Calculated properties

[PBEsol] NaGeSb in P63mc, No. 186: conventional cell volume (Z = 2) = 164.1 Å³
[MEAM (force field)] Ti7Ni6 in R-3m, No. 166: conventional cell volume (hexagonal axes) = 548.9 Å³, number of atoms in the cell = 39
[r2SCAN] RhIr5B4 in C2/m, No. 12: conventional cell volume (20 atoms) = 233.2 Å³
[r2SCAN] Zr4N5 in C2/m, No. 12: conventional cell volume (Z = 2) = 237.8 Å³
[PBEsol] PbGe3O8 in Cmmm: conventional cell volume = 252.4 Å³, number of atoms in the cell = 24, volume per atom = 10.52 Å³
[rigid-ion Morse (force field)] silicon dioxide in Ama2, No. 40 (remark: doubtful): conventional cell volume = 408.2 Å³, number of atoms in the cell = 24
[PBEsol] MnFe in C2/m, No. 12: conventional cell volume = 80.23 Å³, number of atoms in the cell = 8
[LDA] Sc2PAs in R-3m, No. 166: conventional cell volume (hexagonal axes) = 220.5 Å³, number of formula units Z = 3
[PBE] W3Mo2 in C2/m, No. 12: conventional cell volume = 159.8 Å³, number of formula units Z = 2
[r2SCAN] cesium bromate in R3m, No. 160: conventional cell volume (hexagonal axes) = 302.4 Å³, number of formula units Z = 3, volume per atom = 20.16 Å³
[r2SCAN] Be2GeSiAs4 in I-4: conventional cell volume = 309.6 Å³, number of formula units Z = 2
[r2SCAN] Cu7Au5 in P4/mmm, No. 123: conventional cell volume = 168.8 Å³, number of formula units Z = 1
[r2SCAN] Sb4Al4NAs7 in R3m: conventional cell volume (hexagonal axes) = 1235 Å³, number of formula units Z = 3
[CHGNet 0.3.0 (machine-learned potential)] AgCO3 in R-3c: conventional cell volume (hexagonal axes) = 362.3 Å³, number of formula units Z = 6
[LDA] GaAl5As6 in Pmm2: conventional cell volume = 268.5 Å³, number of atoms in the cell = 12
[PBE] Hf2Co in I4/mcm: conventional cell volume = 216.8 Å³, number of atoms in the cell = 12
[LDA] CaTe2O5 in P21/c: conventional cell volume (32 atoms) = 502.4 Å³
[r2SCAN] Sr4PbTeSe4 in I4/m: conventional cell volume = 638.5 Å³, number of formula units Z = 2, volume per atom = 31.93 Å³
[r2SCAN] LaIrPtAl5 in Imm2: conventional cell volume (Z = 2) = 298.1 Å³
[r2SCAN+rVV10] Pb2Ta2O7 in Ima2: conventional cell volume = 619.5 Å³, number of formula units Z = 4
[PBE] cubic boron phosphide: conventional cell volume (8 atoms) = 93.99 Å³
[r2SCAN+rVV10] Cs4P2Se9 in C2/c: conventional cell volume (60 atoms) = 2077 Å³
[r2SCAN] beryllium sulphate in P3121, No. 152: conventional cell volume (Z = 3) = 190.8 Å³
[LDA] Al3GaSb4 in P-43m: conventional cell volume (8 atoms) = 225.9 Å³